Computed values

ω-WB2 | the Boltzmann equation for a metal (r2SCAN, scaled by Ziman's formula, with PBEsol's spin-orbit correction) | phonon-limited resistivity at 77 K from the Ziman formula (r2SCAN, including any spin-orbit correction) 1.41 uOhm cm
cubic La3SnO (Pm-3m) | the Boltzmann equation for a metal (r2SCAN, scaled by Ziman's formula, with PBEsol's spin-orbit correction) | phonon-limited resistivity at 77 K from the Ziman formula (r2SCAN, including any spin-orbit correction) 8.87 uOhm cm